First-principles data

Crystal & Symmetry & Functional & Vibrational free energy (50 K) [meV/atom] & Vibrational free energy (100 K) [meV/atom] & Vibrational free energy (200 K) [meV/atom] & Vibrational free energy (298 K) [meV/atom] & Vibrational free energy (600 K) [meV/atom] & Vibrational free energy (1000 K) [meV/atom] \\
\hline
cubic Y$_2$Pd$_2$O$_7$ & Fd$\bar{3}$m, no. 227 & r2SCAN & 70 & 69 & 61 & 47 & -32 & -193 \\
orthorhombic Cs$_2$CoS$_2$ & Ibam, no. 72 & r2SCAN+rVV10 & 24 & 17 & -10 & -48 & -208 & -480 \\